Simulation summary

When olivine-type Mn2SnSe4 is calculated with r²SCAN+rVV10 shifted to the HSE06 gap, the static refractive index n(0) is 2.82, the high-frequency dielectric constant is 7.95, the 589 nm refractive index is 3.21, the long-wavelength birefringence is 0.247, the birefringence (λ = 589 nm) is 0.333 and the optical absorption edge at 1 μm⁻¹ (direct transitions only) is 1.64 eV.

We ran DFT (r2SCAN) on Ta3C2 in P-3m1 and found that its L* (CIELAB colour) is 76, its colour parameter a* is 1, its b* value is 0.00 and its C* (CIELAB color) is 1.

When In on Ti's site in In2TiO5 in Pnma is calculated with r²SCAN with HSE06 band edges, the 0–0 transition energy for electron capture starting from charge state 0 is 2.63 eV, the average phonon energy for electron capture in charge state 0 is 47 meV, the HR factor S, lower limit (e⁻ capture, charge state 0) is 21.9, the classical NMP barrier (e⁻ capture, initial charge state 0) is 0.63 eV and the luminescence peak if a centre of charge 0 captures an electron radiatively is 1.61 eV.

We ran DFT (r2SCAN) on ScCo2RuB in P4/mmm, tetragonal and found that its C_abs/V of a small sphere in water (400–700 nm) is 10 μm²/μm³ and its C_abs/V of a small sphere in water (700–1350 nm) is 3.5 μm²/μm³.

We ran DFT (r2SCAN) on a (101) slab of Ba4Sc3O10 in I4/mmm, tetragonal (Ba-terminated, with O, Ba, O, Ba and O beneath) and found that its electron work function is 3.37 eV.

We ran DFT (PBEsol) on a (100) slab of TiV2Mn in Immm, orthorhombic (thickness t = 7.3 Å) and found that its surface energy is 2.89 J/m2.

We ran DFT (PBEsol) on a (110) slab of VWCr2 in Fm-3m, cubic (thickness t = 4.2 Å) and found that its surface energy is 3.38 J/m2.

We ran r²SCAN+rVV10 on CrSbS3 in Pnma, orthorhombic (evaluated at temperature T = 300 K) and found that its median heat-carrier speed in the most thermally conductive direction is 2.0 km/s and its median τ of heat-carrying phonons along the κ_max direction is 7.8 ps.

When Cd2SnZnO4 in Imm2, orthorhombic is calculated with hybrid DFT (HSE06) (remark: doubtful: it includes the strain energy of another functional's geometry), the E_f is -0.96 eV/atom.

When Ca3AgO4 in Pm-3m is calculated with DFT (r2SCAN), the crystal density is 4.55 g/cm3, the decomposition energy ΔE_d (compound minus competing phases) is 7 meV per atom, the atomization energy per atom is 5.03 eV/atom and the electronic density of states at the Fermi level N(E_F) is 0.16 per eV per atom.

We ran hybrid DFT (HSE06) on RbAc2IrO6(O2) in P2/m and found that its highest Ir on-site moment magnitude within atom-centered spheres is 0.75 μ_B and its highest O on-site moment magnitude within atom-centered spheres is 0.30 μ_B.

When Nb2ZnIn in P4/mmm, tetragonal is calculated with DFT (r2SCAN), the mean net atomic charge of Nb from Bader analysis is 0.47 e, the mean net atomic charge of Zn from Bader analysis is -0.47 e and the mean net atomic charge of In from Bader analysis is -0.47 e.

We ran DFT (r2SCAN) on Sr2FeCrAsO3 in P4/nmm, tetragonal (evaluated at temperature T = 300 K) and found that its lattice thermal conductivity (κ_l) along [100] is 7.0 W/mK, its lattice thermal conductivity κ_l in the b direction is 7.0 W/mK and its phonon thermal conductivity parallel to c is 3.3 W/mK.

We ran DFT (r2SCAN) on AgZn6Al3 in P-3m1, trigonal and found that its 450 nm reflectance is 83 %, its 550 nm reflectance is 82 %, its 633 nm reflectance is 84 % and its 650 nm reflectance is 84 %.

We ran DFT (r2SCAN) on Rb2BaAcF8 in I-4m2, tetragonal and found that its V/N is 20.6 Å³/atom.

When Sr2LaAu in P4mm is calculated with DFT (r2SCAN), the η of the EFG at La is 0.00.

We ran r²SCAN with HSE06 band edges on N_O in Y2MoO3(SeO3)3 in P-1, triclinic (atomic position 2i: 0.08, 0.6, 0.38) and found that its E(+/0) - E_VBM is 1.43 eV, its E_CBM - E(+/0) is 2.75 eV, its E(0/-) - E_VBM is 1.95 eV and its E_CBM - E(0/-) is 2.23 eV.

When NaGeTaO5 in C2/c, monoclinic (evaluated at temperature T = 300 K) is calculated with DFT (r2SCAN), the frequency at 50% cumulative lattice thermal conductivity for 100 nm grains is 78 cm-1 and the frequency at 90% cumulative lattice thermal conductivity for 100 nm grains is 509 cm-1.

We ran DFT (r2SCAN) on Sc2Rh5AlB2 in P4/mbm and found that its average Bader volume of Sc is 9.7 Å3, its average Bader volume of Rh is 18.0 Å3, its average Bader volume of Al is 6.3 Å3 and its average Bader volume of B is 7.4 Å3.

When LaAuH in P4/nmm, tetragonal is calculated with DFT (r2SCAN), the Fermi-level DOS including spin-orbit effects is 0.49 per eV per atom.

We ran DFT (r2SCAN) on Rb2Gd4Cu4S9 in C2/m and found that its hull distance is 5 meV per atom, its atomization energy per atom is 4.77 eV/atom and its crystal density is 5.29 g/cm3.

We ran r²SCAN with HSE06 band edges on Li_Zn in ordered Mg0.5Cd0.25Zn0.25O in I-42m, tetragonal (remark: further charges may be stable) and found that its PL band width W(300 K) for electron capture by the 0 state is 0.57 eV.

We ran DFT (r2SCAN) on Sr3Pd4As4 in Immm, orthorhombic and found that its Sr 4d PDOS at E_F (states/eV/Sr atom) is 0.30, its Pd 4d PDOS at E_F (states/eV/Pd atom) is 0.42, its As 4s PDOS at E_F (states/eV/As atom) is 0.048 and its As 4p PDOS at E_F (states/eV/As atom) is 0.57.

We ran r²SCAN+U+rVV10 on NiO2 in P63mc and found that its rms vibrational amplitude of nickel in the c direction at 298 K is 0.109 Å, its rms thermal displacement of Ni atoms normal to the c axis at 298 K is 0.049 Å, its rms vibrational amplitude of oxygen in the c direction at 298 K is 0.112 Å and its rms thermal displacement of O atoms normal to the c axis at 298 K is 0.066 Å.

We ran DFT (r2SCAN) on a (001) slab of Eu5Sn3H in I4/mcm, tetragonal (terminated by half a plane of SnH, with 2 Eu beneath) and found that its average surface formation energy is 0.88 J/m2 and its average tensile surface stress (τ_11 + τ_22)/2 is -0.3 N/m.

When BaWF6 in C2/m, monoclinic is calculated with r²SCAN+U, the mean net atomic charge of Ba from Bader analysis is 1.79 e, the mean net atomic charge of W from Bader analysis is 2.72 e and the mean net atomic charge of F from Bader analysis is -0.75 e.

We ran DFT (r2SCAN) on BaSr2Zn2 in C2/c, monoclinic and found that its 11 component of the elastic stiffness tensor in Voigt notation is 19.4 GPa, its 12 component of the elastic stiffness tensor in Voigt notation is 12.7 GPa, its 13 component of the elastic stiffness tensor in Voigt notation is 5.8 GPa, its 22 component of the elastic stiffness tensor in Voigt notation is 31.4 GPa, its 23 component of the elastic stiffness tensor in Voigt notation is 13.9 GPa and its 33 component of the elastic stiffness tensor in Voigt notation is 33.5 GPa.

When Y2Co3Si in R-3m, rhombohedral is calculated with DFT (r2SCAN), the yttrium 4d occupation number per atom is 2.4, the barycentre of the filled part of the Y 4d band referenced to the Fermi energy is -2.39 eV, the cobalt 3d occupation number per atom is 7.8, the barycentre of the filled part of the Co 3d band referenced to the Fermi energy is -2.07 eV, the silicon 3p occupation number per atom is 3.1 and the barycentre of the filled part of the Si 3p band referenced to the Fermi energy is -3.57 eV.

We ran r²SCAN+rVV10 on P-3m1 Ta2C(01-11) on Pm-3m SrTiO3(110) and found that its minimum atom–atom distance between film and substrate is 2.04 Å and its interface dipole is 0.68 eV.

We ran DFT (r2SCAN) on HfNbB4 in P6/mmm and found that its bulk modulus B_0 is 276 GPa.

When Sr4Rh2TiO9 in P321, trigonal is calculated with DFT (r2SCAN), the mean net atomic charge of Sr from Bader analysis is 1.61 e, the mean net atomic charge of Rh from Bader analysis is 1.22 e, the mean net atomic charge of Ti from Bader analysis is 2.20 e and the mean net atomic charge of O from Bader analysis is -1.23 e.

We ran r²SCAN, over all directions on HgGa2Se2 in R-3m, rhombohedral and found that its m_e* is 0.15 m_0.